formula, space group, method, mean distance from the Cu site to its 2 nearest neighbours [Å]
Cu₂Au₂SnPbO₄, "C2, no. 5", PBEsol, 1.849